Within SevenNet-0 (machine-learned potential), CoCu2S4 (Imma, orthorhombic) is found to have a volume of the unit cell (28 atoms) of 449.3 Å³.
Within PET-MAD-S 1.6 (machine-learned potential), Rh2Sn3Pb (Fmm2, orthorhombic) is found to have a unit-cell volume (Z = 4) of 490.0 Å³ and a volume per atom of 20.42 Å³.